MgZn2(AsO4)2 in P21/c, monoclinic, magnesium-site lithium by r2SCAN with HSE06 band edges (remark: further charges may be stable) -> (0/-1) thermodynamic transition level above the valence band edge 1.51 eV, (0/-1) thermodynamic transition level below the conduction band edge 3.38 eV